First-principles data

compound & symmetry & case & method & lowest optical phonon frequency at Γ (imaginary shown as negative) [cm-1] \\
\hline
Pd3Si2 & R-3m & +1.2% biaxial strain in the (0001) plane & r2SCAN & 59.85 \\
Sr2CdZnO2S2 & P3m1 & - & rVV10 & 55.41 \\
strontium selenide SrSe$_{4}$ & Cmmm, No. 65 & - & MACE-MPA-0 (machine-learned potential) & -28.17 \\
In2Al2NP3 & Amm2 & - & PBEsol & 48.03 \\